Task: estimate the PBEsol result for cubic AgZnIn [No. 216].
Answer: conventional cell volume (Z = 4) 247.0 Å³ and volume per atom 20.58 Å³

Q: What does WC give for cubic LiZrRhSn [No. 216]?
A: The unit-cell volume is 265.8 Å³ and the number of formula units Z is 4.

Task: estimate the r²SCAN+D3(BJ)-ATM result for monoclinic IrBiSb [No. 14].
Answer: cell volume 281.9 Å³, number of formula units Z 4 and volume per atom 23.49 Å³

Q: What does PBE give for orthorhombic KMoF4 [No. 71]?
A: The conventional cell volume is 413.0 Å³, the number of atoms in the cell is 24 and the volume per atom is 17.21 Å³.

Task: estimate the r2SCAN result for monoclinic Sr2Bi2O7 [No. 12].
Answer: unit cell volume (22 atoms) 429.7 Å³

Q: What does r²SCAN+rVV10 give for orthorhombic SnSb2Se3S [No. 62]?
A: The unit cell volume (Z = 4) is 765.5 Å³ and the volume per atom is 27.34 Å³.

Q: What does LDA give for monoclinic MgCdZn2TeS3 [No. 8]?
A: The unit cell volume is 368.6 Å³ and the number of formula units Z is 2.

Task: estimate the r2SCAN result for trigonal MgCd2S3 [No. 164].
Answer: volume of the unit cell (6 atoms) 116.6 Å³